First-principles data

Q: What does PET-OMat-S (machine-learned potential) give for Co2 Ga3 Ti3 [P-62m]?
A: The cell volume (Z = 1) is 115.9 Å³.

Q: What does PET-OMat-S (machine-learned potential) give for Hg4 Pb1 S5 [I4/mmm]?
A: The cell volume (Z = 2) is 456.8 Å³.